Calculated properties

| crystal | functional | remark | phonon entropy at 300 K [k_B per atom] | ZPVE [meV/atom] |
|---|---|---|---|---|
| glassy 40.8Al2O3·31SrO·28.2HfO2 | r2SCAN+rVV10 | a learned potential made the glass | 2.16 | 77.5 |
| melt-quenched amorphous Fe69Si17B14 | r²SCAN | a learned potential made the glass | 2.95 | 49.1 |
| glassy 65Ta2O5·35Sc2O3 | r2SCAN+rVV10 | a learned potential made the glass | 2.35 | 71.2 |
| amorphous Zr51P20Ta19Cu10 | r²SCAN | a learned potential made the glass | 4.13 | 31.7 |
| glassy Ag5Ge9Te66S20 | r2SCAN+rVV10 | a learned potential made the glass | 5.52 | 22.7 |
| glassy B10C64H26 (at.%, mass density 2.076 g cm⁻³) | r2SCAN+rVV10 | a learned potential made the glass | 0.639 | 197 |
| melt-quenched amorphous W57Nb12B31 | r²SCAN | a learned potential made the glass | 3.27 | 50.9 |
| glassy 50.4Al2O3·40.6SiO2·9ZrO2 | r2SCAN+rVV10 | a learned potential made the glass | 1.62 | 93.7 |